Simulation summary

Compound & Space group & Method & Result \\
\hline
barium zinc oxide Ba₂ZnO₃ & No. 164 & PBEsol+D3(BJ) & volume of the unit cell 96.87 Å³; number of atoms in the cell 6; volume per atom 16.14 Å³ \\
Cd₄GeS₅ & No. 139 & r2SCAN meta-GGA & volume of the unit cell (Z = 2) 403.3 Å³; volume per atom 20.16 Å³ \\
Ba-Mn-Bi compound Ba₆MnBi₅ & No. 59 & DFT (PBE) & volume of the unit cell (Z = 2) 1018 Å³ \\
Au2Sb3 & P63/mmc & r2SCAN+D4 & volume of the unit cell (10 atoms) 240.2 Å³; volume per atom 24.02 Å³ \\